SnGe5 [Imm2] by LDA -> volume 24 Å³ per atom
ScPt6Zn [P4/mmm] by r²SCAN+SOC -> volume 15 Å³ per atom
TlIF6 [R-3m] by r2SCAN -> distance to the next valence band 1.93 eV
CuInGeS4 [I-4], (100) biaxial strain, ε = +2% by r2SCAN -> lowest optical phonon at the zone centre (negative if imaginary) 81.04 cm⁻¹, mean electronic relative permittivity 6.698, long-wavelength refractive index (mean over directions) 2.588
Sc6PtP2Se3 [C2/m] by r2SCAN -> unscreened plasma energy of free electrons 2.73 eV, least unscreened plasma energy over polarisations 2.15 eV, lowest plasmon 1.55 eV, width of clear window above plasmon 0.00 eV, sunlight absorbed by an opaque piece 58 %, daylight through a 10 nm film 54 %
Fe (iron) [Fm-3m], (001)-oriented surface, 6.8 Å slab by LDA (remark: doubtful) -> largest spin moment on one atom 2.510 μB
LiTaO3 [Cmcm] by r2SCAN -> hole mass (along c) 1.8 m_e, hole mass (along b) 1.8 m_e, hole mass (along a) 6.4 m_e
Hf3VFe4 [P4/mmm] by r2SCAN -> interband ε2 (0.5 eV) 48, interband ε2 (0.75 eV) 35, interband ε2 (1 eV) 25, interband ε2 (1.25 eV) 27, interband ε2 (1.5 eV) 22, interband ε2 (2 eV) 21
Pb2BiTaO6 [P4/mmm] by r2SCAN -> volume 15 Å³ per atom
Cs2SiP2 [Ibam], electrons by HSE06 + SOC -> Seebeck coefficient at 900 K (doping 1e+18 per cm³) -736 μV/K, Seebeck coefficient at 900 K (doping 1e+19 per cm³) -538 μV/K, Seebeck coefficient at 900 K (doping 1e+20 per cm³) -340 μV/K, Seebeck coefficient at 900 K (doping 1e+21 per cm³) -151 μV/K
Ra2YbNbO6 [Fm-3m] by r2SCAN -> electron effective mass 14.00 electron masses
MnFeRuAl [F-43m] by r2SCAN -> shear modulus 75.6 GPa, Young's modulus 195 GPa, Poisson ratio 0.29, density 7.71 g/cm³, hydrostatic bulk modulus 154 GPa, universal anisotropy index 3.1
LiSb(BO3)2 [P21/c] by r2SCAN -> distance to the next valence band 0.00 eV
BaGeTeO6 [P-31c] by r2SCAN -> bulk modulus 106 GPa
La6NiZn5 [Immm] by r2SCAN -> absorption of a small sphere in water (400 to 700 nm) 18 μm²/μm³, absorption of a small sphere in water (700 to 1350 nm) 5.5 μm²/μm³
Ba2Ge2Se5 [Pnma] by r²SCAN+rVV10 -> bulk modulus 29 GPa